First-principles data

formula & space group & functional & result \\
\hline
monoclinic Co$_2$NZr$_8$ & C2/m & DFT (r2SCAN) & unit-cell volume 415.5 Å³; number of atoms in the cell 22 \\
orthorhombic MoP$_2$ & Cmc2$_1$ & r²SCAN+rVV10 & unit-cell volume (12 atoms) 175.9 Å³ \\
Ti2Mn3Au & P63/mmc & DFT (PBEsol) & unit-cell volume 160.1 Å³; number of atoms in the cell 12 \\
trigonal BiBr$_6$KSr & P312 & PET-OMAD-S (machine-learned potential) & unit-cell volume (9 atoms) 345.7 Å³ \\
AsI3 & P63 & rev-vdW-DF2 & unit-cell volume 311.1 Å³; number of atoms in the cell 8; volume per atom 38.89 Å³ \\
monoclinic GeN$_4$SiTi & Cm & DFT (PBEsol) & unit-cell volume 270.6 Å³; number of formula units Z 4 \\
Nd2Ir2O7 & Fd-3m & DFT (r2SCAN) & unit-cell volume 1123 Å³; number of formula units Z 8 \\
rhombohedral Bi$_2$Se$_2$Te & R3m & rVV10 & unit-cell volume (hexagonal axes, Z = 3) 478.0 Å³; volume per atom 31.87 Å³ \\
CsGaBr4 & Pnma & AM05 & unit-cell volume 1003 Å³; number of atoms in the cell 24 \\
tetragonal As$_5$GaIn$_4$ & I-4 & hybrid DFT (HSE06) & unit-cell volume 544.5 Å³; number of formula units Z 2 \\
monoclinic O$_4$ScV & P2/c & DFT (r2SCAN) & unit-cell volume 123.0 Å³; number of atoms in the cell 12 \\
monoclinic GaMg$_3$Zn & C2/m & DFT (r2SCAN) & unit-cell volume 391.4 Å³; number of atoms in the cell 20 \\
Pb2GaTaN4 & P4mm & DFT (PBEsol) & unit-cell volume (8 atoms) 117.0 Å³ \\
cubic Co$_7$Pt$_{24}$Si & Pm-3m & DFT (r2SCAN) & unit-cell volume 464.3 Å³; number of formula units Z 1 \\
cubic Fe$_4$GaIn$_3$Ni$_8$ & Pm-3m & DFT (r2SCAN) & unit-cell volume 205.6 Å³; number of atoms in the cell 16 \\
D022 Al$_3$Ta & - & PBEsol+SOC & unit-cell volume 124.8 Å³; number of formula units Z 2 \\
Mg2ZnSb2 & P3m1 & r²SCAN+rVV10 & unit-cell volume 122.0 Å³; number of formula units Z 1 \\
orthorhombic AgHf$_2$N & Cmcm & DFT (r2SCAN) & unit-cell volume 249.8 Å³; number of formula units Z 4; volume per atom 15.61 Å³ \\
cubic Au$_7$Pb & Fm-3m & WC & unit-cell volume 582.3 Å³; number of atoms in the cell 32; volume per atom 18.20 Å³ \\
tetragonal AlCsO$_2$ & I4$_1$/amd & DFT-LDA & unit-cell volume (16 atoms) 259.0 Å³ \\
GeHfO4 & P21 & SevenNet-0 (machine-learned potential) & unit-cell volume 307.5 Å³; number of formula units Z 2 \\
tetragonal Au$_6$CdPd & I4/mmm & MS0 & unit-cell volume (16 atoms) 268.3 Å³ \\
orthorhombic As$_2$MgSi & Pna2$_1$ & DFT (r2SCAN) & unit-cell volume 376.0 Å³; number of atoms in the cell 16 \\
rhombohedral AsHgSe$_2$ & R-3m & PBEsol+D3(BJ) & unit-cell volume (hexagonal axes) 257.9 Å³; number of atoms in the cell 12 \\